DFT results

orthorhombic Y₂HfSi (Pnma, No. 62) by r2SCAN meta-GGA => unit cell volume (16 atoms) 408.0 Å³, volume per atom 25.50 Å³
tetragonal Nb₃Zn₂ (I4/mmm, No. 139) by optB88-vdW => unit cell volume (Z = 2) 171.1 Å³, volume per atom 17.11 Å³
Ru2Si3 (Pbcn) by r2SCANh => unit cell volume (Z = 8) 542.8 Å³
hexagonal K₂Cd (P6/mmm, No. 191) by r2SCAN+SOC => unit cell volume 127.6 Å³, number of formula units Z 1
tetragonal Hf₂Co (I4/mcm, No. 140) by HSE06 hybrid DFT => unit cell volume (12 atoms) 215.2 Å³
orthorhombic SrZnBi₂ (Pnma, No. 62) by r2SCAN+rVV10 => unit cell volume (Z = 4) 469.8 Å³, volume per atom 29.36 Å³
Ti4Mo2CN (P-3m1) by DFT (PBEsol) => unit cell volume 103.6 Å³, number of formula units Z 1, volume per atom 12.95 Å³
orthorhombic BaSbCl (Pnma, No. 62) by HSEsol => unit cell volume 731.0 Å³, number of formula units Z 8
hexagonal HoGa₂ (P6/mmm, No. 191) by r2SCAN meta-GGA => unit cell volume 61.08 Å³, number of formula units Z 1, volume per atom 20.36 Å³
monoclinic HfZr₇C₈ (C2/m, No. 12) by r2SCAN meta-GGA => unit cell volume 416.2 Å³, number of formula units Z 2
Pb4FeTaO8 (Cmmm) by SevenNet-l3i5 (machine-learned potential) => unit cell volume 418.6 Å³, number of formula units Z 2
tetragonal YbNi₂Ge₂ (I4/mmm, No. 139) by r2SCAN meta-GGA => unit cell volume 159.1 Å³, number of atoms in the cell 10
tetragonal RuNiSi₄ (P4/mmm, No. 123) by DFT-LDA => unit cell volume (6 atoms) 81.68 Å³, volume per atom 13.61 Å³
CsMnIrH6 (P21/c) by r2SCAN meta-GGA => unit cell volume 1039 Å³, number of formula units Z 8
orthorhombic SrCaAuN (Cmcm, No. 63) by PBEsol+D3(BJ) => unit cell volume 322.0 Å³, number of atoms in the cell 16
tetragonal CdHgTe₂ (P4/mmm, No. 123) by DFT-LDA => unit cell volume 105.5 Å³, number of formula units Z 1, volume per atom 26.37 Å³